Calculated properties

crystal; space group; functional; result
Ge2ZrTiO6; Pmm2; PBE; "cell volume V 135.1 Å³; number of formula units Z 1"
AuBr; Fm-3m; PBE+D3(BJ); "cell volume V 185.8 Å³; number of formula units Z 4; volume per atom 23.22 Å³"
La2C2As4ClF; Pm; N12; "cell volume V 245.5 Å³; number of atoms in the cell 10; volume per atom 24.55 Å³"
Sn4AuRb3; Pmmn; SevenNet-0 (machine-learned potential); "cell volume V 650.0 Å³; number of atoms in the cell 16"
BeMgSi2P4; I-4; HSE06; "cell volume V 297.8 Å³; number of atoms in the cell 16"
AgSrBaGe; R3m; PBEsol; "cell volume V (hexagonal axes) 447.2 Å³; number of formula units Z 3; volume per atom 37.27 Å³"
Pb3S2Se; P2/m; LDA; "cell volume V 304.4 Å³; number of formula units Z 2"
Ga2NP; Pmn21; PBEsol; "cell volume V 122.1 Å³; number of formula units Z 2"
AlVO4; C2/m; r2SCAN+rVV10; cell volume V (Z = 4) 253.0 Å³
Al7Ni; Fm-3m; PET-OMat-S (machine-learned potential); "cell volume V (Z = 4) 487.5 Å³; volume per atom 15.23 Å³"
AlGaTi2; P4/mmm; PBE; "cell volume V 63.88 Å³; number of formula units Z 1"
Ti2ZrSe6; C2/m; r2SCAN+rVV10; "cell volume V 431.8 Å³; number of atoms in the cell 18"